Calculated properties

r2SCAN meta-GGA run on rhombohedral MoW8Nb [R3m] finished: volume of the unit cell (hexagonal axes) = 481.8 Å³, number of formula units Z = 3
r2SCAN meta-GGA run on trigonal Mo2Zn3N4 [P-3m1] finished: volume of the unit cell (Z = 1) = 99.00 Å³, volume per atom = 11.00 Å³
PBE+D3 run on orthorhombic CdSrBa4O6 [Pmmm] finished: volume of the unit cell (12 atoms) = 229.6 Å³
PET-OMat-S (machine-learned potential) run on trigonal Zn2HgS2Te [P3m1] finished: volume of the unit cell (6 atoms) = 153.0 Å³
r2SCAN+rVV10 run on monoclinic In2PtI8 [C2/m] finished: volume of the unit cell = 915.9 Å³, number of formula units Z = 2
r2SCAN meta-GGA run on pyrochlore Pb2Ta2O7 [Fd-3m] finished: volume of the unit cell (Z = 8) = 1237 Å³, volume per atom = 14.05 Å³
r2SCAN+rVV10 run on trigonal PbLu2At2 [P-3m1] finished: volume of the unit cell = 176.8 Å³, number of atoms in the cell = 5, volume per atom = 35.36 Å³
r2SCAN+rVV10 run on tetragonal WZrTe [P4/nmm] finished: volume of the unit cell (Z = 2) = 131.8 Å³
r2SCAN meta-GGA run on tetragonal Nb5Sr2O9 [P4/mmm] finished: volume of the unit cell (16 atoms) = 207.4 Å³
PET-OMat-S (machine-learned potential) run on YTi2Al4 [I4/mmm] finished: volume of the unit cell (14 atoms) = 257.4 Å³, volume per atom = 18.38 Å³
r2SCAN meta-GGA run on IrCuAl2 [P4/mmm] finished: volume of the unit cell = 52.71 Å³, number of formula units Z = 1
r2SCAN meta-GGA run on rhombohedral Ga7Au2Ca3 [R-3m] finished: volume of the unit cell (hexagonal axes) = 707.4 Å³, number of atoms in the cell = 36, volume per atom = 19.65 Å³